First-principles data

crystal & space group & functional & result \\
\hline
KMgInCl4 & P21/m & r2SCAN+rVV10 & band centre from the valence band top (filled shells, Cl 3p) -2.22 eV \\
BiCl3Hg & #2 & r2SCAN+rVV10 & band centre from the valence band top (filled shells, Cl 3p) -2.86 eV \\
cubic Cl3CsPb & #221 & r2SCAN+rVV10 & band centre from the valence band top (filled shells, Cl 3p) -3.05 eV \\
BrLuS & #59 & r2SCAN+rVV10 & band centre from the valence band top (filled shells, Br 4p) -1.90 eV \\
KS6SbTe2 & #146 & r2SCAN+rVV10 & band centre from the valence band top (filled shells, Te 5s) -11.91 eV; electrons per atom (filled shells, Te 5p) 3.1; electrons per atom (filled shells, S 3p) 4.7; band centre from the valence band top (filled shells, S 3p) -2.42 eV \\
RbCmS4 & #125 & r2SCAN+rVV10 & band centre from the valence band top (filled shells, S 3p) -3.31 eV \\
Ge4SSe3 & #31 & DFT (r2SCAN) & band centre from the valence band top (filled shells, S 3p) -3.64 eV \\
CdCl6InNa & #163 & r2SCAN+rVV10 & band centre from the valence band top (filled shells, Cl 3p) -1.21 eV \\